Calculated properties

Calculations on CoPd₂Rh₂ in I4/mmm, tetragonal with PBEsol yield a cell volume V (10 atoms) of 133.4 Å³.
Calculations on Rh2O3(II)-type gallium oxide with LDA yield a cell volume V (20 atoms) of 186.2 Å³.
Calculations on SiGe11 in P3m1 with PBEsol yield a cell volume V (Z = 1) of 282.3 Å³ and a volume per atom of 23.53 Å³.
Calculations on silicon carbide in P3m1, trigonal with r2SCAN yield a cell volume V (Z = 6) of 126.5 Å³.
With MACE-MPA-0 (machine-learned potential), we obtain for zinc-blende GeC in F-43m a cell volume V (Z = 4) of 98.88 Å³ and a volume per atom of 12.36 Å³.
Calculations on MgO₅V₄ in P3m1, trigonal with r2SCAN+U yield a cell volume V (10 atoms) of 99.00 Å³.
Calculations on MgGa(HPO₄)(PO₄)·2H₂O in P2₁, monoclinic with r2SCAN+rVV10 yield a cell volume V of 367.5 Å³, a number of atoms in the cell of 38 and a volume per atom of 9.670 Å³.
Calculations on ordered Al₀.₇₅Ga₀.₂₅P in P4̄3m, cubic with GFN1-xTB (tight binding) yield a cell volume V (8 atoms) of 173.2 Å³.